{"compound": "Cs3TlIn2O6", "space_group": "C2/m", "method": "DFT (LDA)", "unit-cell volume (Z = 2) [Å³]": 404.9}
{"compound": "Cu3TaSe3S", "space_group": "R3m", "method": "DFT-PBEsol", "cell volume (hexagonal axes, Z = 3) [Å³]": 510.2}
{"compound": "MnNi12Ag3", "space_group": "P4/mmm", "method": "DFT-PBEsol", "conventional cell volume (16 atoms) [Å³]": 186.1}
{"compound": "Rb3Ag3As2", "space_group": "R-3m", "method": "DFT-PBEsol", "cell volume V (hexagonal axes) [Å³]": 697.1, "number of atoms in the cell": 24}
{"compound": "La4GeI5", "space_group": "C2/m", "method": "r²SCAN+rVV10", "cell volume (20 atoms) [Å³]": 765.4}
{"compound": "RuNiSi4", "space_group": "R-3m", "method": "DFT-PBE", "unit-cell volume (hexagonal axes, Z = 3) [Å³]": 257.4}
{"compound": "W4MoAl", "space_group": "P4/mmm", "method": "r²SCAN+rVV10", "volume of the conventional unit cell (Z = 1) [Å³]": 93.61, "volume per atom [Å³]": 15.60}
{"compound": "Ca2Si", "space_group": "P63/mmc", "method": "DFT (r2SCAN)", "cell volume V (6 atoms) [Å³]": 155.5}
{"compound": "Ti12Mo4N15", "space_group": "P4/mmm", "method": "DFT (r2SCAN)", "unit cell volume (31 atoms) [Å³]": 304.1}
{"compound": "Ba3NiTa2O9", "space_group": "P-3m1", "method": "B3LYP", "unit cell volume (15 atoms) [Å³]": 209.7}
{"compound": "(NH4)2MgRuF6", "space_group": "I4/m", "method": "hybrid DFT (HSE06)", "cell volume (36 atoms) [Å³]": 282.6}
{"compound": "chalcopyrite AgAlS2", "space_group": "I-42d", "method": "hybrid DFT (HSE06)", "volume of the conventional unit cell (Z = 4) [Å³]": 342.7}